crystal  symmetry  theory  result
Ag-Pd-Al compound Ag5PdAl9  R3, no. 146  PET-OMat-S (machine-learned potential)  unit-cell volume (hexagonal axes, Z = 3) 800.9 Å³
ordered K0.5Li0.5F  C2/m, no. 12  PBEsol  volume of the conventional unit cell 342.2 Å³; number of atoms in the cell 24
ordered Mg0.5Hg0.5Se5  C2/m, no. 12  PBEsol  unit cell volume (24 atoms) 584.3 Å³
Ta3TiC4  Cmmm  SevenNet-l3i5 (machine-learned potential)  unit-cell volume 176.1 Å³; number of formula units Z 2
Mg-Pd-Co compound Mg3PdCo8  P-4m2, no. 115  PBEsol  cell volume 150.4 Å³; number of atoms in the cell 12; volume per atom 12.53 Å³
SnGe  R3m  GFN1-xTB (tight binding)  unit cell volume (hexagonal axes) 861.8 Å³; number of atoms in the cell 30; volume per atom 28.73 Å³
CdCuSbSe3  P2_13, no. 198  r2SCAN+rVV10  volume of the unit cell 668.9 Å³; number of atoms in the cell 24
Sr2Mg2AgP3 (strontium magnesium silver phosphide)  P6_3/mmc, no. 194  r2SCAN  volume of the conventional unit cell 373.4 Å³; number of formula units Z 2
Pt-Ag-Bi compound PtAgBi  F-43m, no. 216  r2SCAN  unit cell volume 271.2 Å³; number of formula units Z 4
BiCuO3 (bismuth copper oxide)  R3c, no. 161  r2SCAN+U  unit cell volume (hexagonal axes, 30 atoms) 353.1 Å³
Sn2Pb2Se3Te  Pmmm, no. 47  MACE-MPA-0 (machine-learned potential)  volume of the conventional unit cell 242.4 Å³; number of formula units Z 1
Ru-Ga compound Ru8Ga  I4/mmm, no. 139  PBEsol  cell volume V 243.0 Å³; number of formula units Z 2